{"formula": "Br2H3NSn", "sg": "Cm", "xc": "the Bethe-Salpeter equation (on r2SCAN's bands)", "BSE-calculated electron–hole binding energy of the lowest-lying spin-singlet exciton [eV]": 0.526, "energy offset ΔE of the lowest optically bright exciton from the lowest singlet state [meV]": 0.000, "offset above S_1 of the lowest singlet exciton that is not optically dark [meV]": 0.000, "total oscillator strength of the lowest bright exciton [per nm³]": 5.28, "first bright exciton's oscillator strength in its most strongly absorbed polarisation [per nm³]": 15.8, "exciton singlet–triplet splitting [meV]": 372.2}
{"formula": "NaCuF2", "sg": "R-3m", "xc": "the Bethe-Salpeter equation (on r2SCAN's bands)", "BSE-calculated electron–hole binding energy of the lowest-lying spin-singlet exciton [eV]": 1.984, "energy offset ΔE of the lowest optically bright exciton from the lowest singlet state [meV]": 940, "offset above S_1 of the lowest singlet exciton that is not optically dark [meV]": 940, "total oscillator strength of the lowest bright exciton [per nm³]": 13.05, "first bright exciton's oscillator strength in its most strongly absorbed polarisation [per nm³]": 19.6, "exciton singlet–triplet splitting [meV]": 418.4}